First-principles data

Crystal	Symmetry	Case	Theory	Result
α-lithium orthoborate	-	chlorine substitutional on oxygen, site multiplicity 4, Wyckoff letter e, coordinates 0.14 0.17 0.72	r²SCAN with HSE06 band edges	photoluminescence linewidth at 300 K for recombination of a valence-band hole with the defect in charge state -1 1.07 eV
ordered Mg0.8Cd0.2S	I-4m2	lithium substitutional on cadmium	r²SCAN with HSE06 band edges	emission linewidth at 300 K for electron capture by the 0 charge state 0.50 eV